Simulation summary

hexagonal CoIrRu2 (space group P-6m2), (11-20)-oriented surface, 5.3 Å thick film by r²SCAN -> surface energy 3.00 J/m²